TiVCo$_{2}$As$_{2}$ [P$\bar{4}$m2, no. 115] was studied in r²SCAN+rVV10, where its unit cell volume equals 84.26 Å³ and its number of formula units Z equals 1.
Within PET-OMAD-S (machine-learned potential), magnesium monoxide (MgO) [R3m, no. 160] is found to have a unit cell volume (hexagonal axes) of 287.6 Å³ and a number of formula units Z of 12.
ordered ZnS$_{0.25}$Te$_{0.75}$ [P3m1, no. 156] was studied in Hartree-Fock, where its unit cell volume equals 235.3 Å³, its number of atoms in the cell equals 8 and its volume per atom equals 29.41 Å³.
Within PBEsol, MnAg$_{7}$ [I4/mmm, no. 139] is found to have a unit cell volume of 263.1 Å³, a number of atoms in the cell of 16 and a volume per atom of 16.44 Å³.
B2O2S [C2] was studied in r²SCAN+rVV10, where its unit cell volume (Z = 32) equals 2195 Å³ and its volume per atom equals 13.72 Å³.
Tl$_{4}$Sc$_{3}$NpTe$_{8}$ [R$\bar{3}$m, no. 166] was studied in r²SCAN+rVV10, where its unit cell volume (hexagonal axes, 48 atoms) equals 1549 Å³.
Bi2Si2O7 [P21/c] was studied in r2SCAN, where its unit cell volume (44 atoms) equals 626.6 Å³.
Li$_{3}$Mg$_{2}$BiO$_{6}$ [C2/m, no. 12] was studied in MACE-MPA-0 (machine-learned potential), where its unit cell volume equals 252.1 Å³, its number of atoms in the cell equals 24 and its volume per atom equals 10.51 Å³.
Within MACE-MPA-0 (machine-learned potential), manganese silicide (MnSi) [Pm$\bar{3}$m, no. 221] is found to have a unit cell volume (Z = 1) of 21.27 Å³.
YInRu$_{2}$O$_{7}$ [Imma, no. 74] was studied in SevenNet-l3i5 (machine-learned potential) (remark: not the ground state), where its unit cell volume (Z = 4) equals 528.5 Å³.
Within r²SCAN+rVV10, BeZn$_{4}$Se$_{2}$Te$_{3}$ [Cm, no. 8] is found to have a unit cell volume (20 atoms) of 491.1 Å³.
Within r2SCAN, Y$_{2}$ZrNi$_{2}$ [Immm, no. 71] is found to have a unit cell volume (Z = 2) of 209.6 Å³ and a volume per atom of 20.96 Å³.
Within PET-OMat-S (machine-learned potential), YIr$_{2}$Zn [R3m, no. 160] is found to have a unit cell volume (hexagonal axes) of 230.1 Å³, a number of formula units Z of 3 and a volume per atom of 19.18 Å³.
columbium (Nb) [Fm$\bar{3}$m, no. 225] was studied in GFN1-xTB (tight binding), where its unit cell volume (4 atoms) equals 76.72 Å³.
Ca$_{2}$Pt [I4/mcm, no. 140] was studied in r²SCAN+rVV10, where its unit cell volume (Z = 4) equals 311.5 Å³.
Within TPSS, CuInC$_{4}$N$_{4}$ [P$\bar{4}$3m, no. 215] is found to have a unit cell volume of 227.5 Å³ and a number of formula units Z of 1.